DFT results

At the PBEsol level, Ti3CoRh2 (P4/mmm) (remark: doubtful; other calculations of this phase find no net moment) shows a net magnetic moment of 0.51 μB per formula unit. According to PBEsol, InAlO2 (R-3m) has a net moment of 0.00 μB per formula unit. According to r2SCAN, AcHf4N6 (Cmcm) has a net moment per formula unit of 0.00 μB. At the r²SCAN+U+rVV10 level, Ag2MnI4 (P-42m) shows a magnetic moment per formula unit of 0.00 μB. At the r²SCAN+rVV10 level, RbZnPuSe3 (Cmcm) shows a net moment of 5.00 μB/formula unit. At the r²SCAN+rVV10 level, Na2CrCl4 (C2/m) shows a net moment of 0.00 μB/formula unit. At the r2SCAN level, Cu2GaAlTe4 (Pmn21) shows a total magnetic moment of 0.00 μB/formula unit. According to PBE+U, Mn2AsPO8 (Pc) (remark: another spin order may be lower) has a total magnetic moment per formula unit of 8.00 μB.